Simulation summary

r2SCAN+rVV10 with HSE06 band edges run on Sr3AlP3 (space group Cmce), substitutional S impurity at the P site (S_P), site 16g at 0.16 0.2 0.62, in the growth that favours it most (remark: further charges may be stable) finished: E_form at the VBM (q = +1) = -0.54 eV, E_form at the VBM (q = 0) = 1.22 eV
r2SCAN+SOC run on V4Cr3Ru2 (space group P-3m1) finished: magnetocrystalline anisotropy K = 0.40 MJ/m³, magnetocrystalline energy = 0.043 meV per magnetic atom
AM05 run on MgY2Ni9 (space group C2/m), La substituting for Y, 1 in 6 finished: mean density of states in a window of roughly ±0.4 eV centred on E_F = 1.050 states/eV per atom
r²SCAN run on V3GaC2 (space group P63/mmc) finished: root-mean-square displacement of V along one axis at 298 K = 0.051 Å, root-mean-square displacement of Ga along one axis at 298 K = 0.076 Å, root-mean-square displacement of C along one axis at 298 K = 0.057 Å
r²SCAN run on CaLaNS (space group R3m) finished: bulk modulus K = 84 GPa
r²SCAN run on Pd2Cu3Ag2 (space group C2/m) finished: real part of the dielectric constant at a wavelength of 633 nm = -8.5, imaginary permittivity ε″ at 633 nm = 14
r2SCAN shifted to the HSE06 gap+SOC run on CsLiZnPo2 (space group I-4m2) finished: static index of refraction (electronic only) = 2.76, high-frequency dielectric constant ε_∞ = 7.62, n(589 nm) = 3.10, birefringence Δn at long wavelengths = 0.097, birefringence value (Δn) at λ = 589 nm = 0.359, direct absorption onset at α = 1 μm⁻¹ = 0.93 eV
r²SCAN run on SrFe2Al10 (space group Cmcm) finished: Drude plasma frequency = 1.78 eV, √⟨v_F²⟩ = 2.51 ×10⁵ m/s, bulk resistivity × electron mean free path = 43.5 ×10⁻¹⁶ Ω m², min. plasma freq. = 1.50 eV, Drude plasma energy (maximum over directions) = 2.03 eV, ρλ product along the best axis = 33.7 ×10⁻¹⁶ Ω m²